Calculated properties

[r²SCAN+U] LiNiPO4 (Imma, #74): volume of the unit cell = 247.5 Å³, number of atoms in the cell = 28
[DFT (PBEsol)] CaIn2Si2 (P4mm, #99): unit cell volume (Z = 1) = 135.3 Å³, volume per atom = 27.06 Å³
[DFT (PBEsol)] Mo4Si2CN (P-3m1): unit cell volume = 99.43 Å³, number of atoms in the cell = 8, volume per atom = 12.43 Å³
[revPBE] NiCuAl2 (P4/mmm, #123): unit-cell volume (Z = 1) = 51.17 Å³, volume per atom = 12.79 Å³
[DFT (PBEsol)] Na2Nb3S6Te (P-62m): volume of the conventional unit cell = 243.2 Å³, number of atoms in the cell = 12
[PET-OMat-S (machine-learned potential)] LaYFe2O6 (P4/mmm): cell volume = 119.9 Å³, number of atoms in the cell = 10
[r²SCAN+D4] I2O5 (C2): cell volume V = 205.2 Å³, number of atoms in the cell = 14
[DFT (LDA)] L12 AgCu3 (Pm-3m): unit cell volume (Z = 1) = 48.91 Å³
[DFT (r2SCAN)] BaLa9Ge2S8 (P4/nmm): unit cell volume = 1093 Å³, number of atoms in the cell = 40
[PET-OMat-S (machine-learned potential)] Ge9Sn (Imm2, #44): unit cell volume = 502.8 Å³, number of formula units Z = 2
[hybrid DFT (HSE06)] BaSr5Zr6O18 (P-6m2): volume of the unit cell (30 atoms) = 445.4 Å³
[r²SCAN+rVV10] KVMoO6 (P21, #4): unit cell volume = 242.3 Å³, number of formula units Z = 2
[DFT (r2SCAN)] MnZn4Sn (R3m, #160) (remark: doubtful): unit cell volume (hexagonal axes, Z = 3) = 295.5 Å³
[DFT (r2SCAN)] Y2RuRhGe2 (Pmc21, #26): unit cell volume = 224.0 Å³, number of formula units Z = 2, volume per atom = 18.67 Å³
[DFT (r2SCAN)] BO (P21/c, #14): unit-cell volume = 84.00 Å³, number of atoms in the cell = 8
[MS2] matlockite-type PbBrF: conventional cell volume = 132.8 Å³, number of atoms in the cell = 6
[DFT (PBEsol)] Mg2ZnBN3 (P63/mmc, #194): unit cell volume = 169.0 Å³, number of formula units Z = 2
[DFT (PBE)] zinc-blende GaN (F-43m): volume of the conventional unit cell = 94.15 Å³, number of atoms in the cell = 8, volume per atom = 11.77 Å³
[r²SCAN+rVV10] SiO2 (C2, #5): cell volume (Z = 28) = 1461 Å³
[r²SCANh] GeV3O9 (P4/ncc): volume of the conventional unit cell (Z = 4) = 725.4 Å³
[EAM (force field)] TiMo2 (Fd-3m, #227): unit cell volume = 421.9 Å³, number of formula units Z = 8, volume per atom = 17.58 Å³
[DFT (r2SCAN)] ScTi5N6 (C2/m, #12): cell volume = 233.8 Å³, number of atoms in the cell = 24
[DFT (PBE)] NaCdP (P63mc, #186): cell volume = 153.8 Å³, number of formula units Z = 2
[PET-OMat-S (machine-learned potential)] Hf2Ta3C5 (Immm, #71): cell volume V = 233.8 Å³, number of formula units Z = 2, volume per atom = 11.69 Å³